1. C₃H₃BrO₂ in Cmc2₁, no. 36, external pressure of 4 GPa: vdW-DF-C09 hole mass (harmonic mean over directions) 3.077 m_e
2. SrCa₄CdTe₆ in C2/m, no. 12: PBEsol hole mass (harmonic mean over directions) 0.326 m_e, shear modulus (Hill average) 22.47 GPa, Young's modulus (Hill average) 57.01 GPa, Poisson's ratio (Hill average) 0.269, longitudinal speed of sound in a polycrystal 3.784 km/s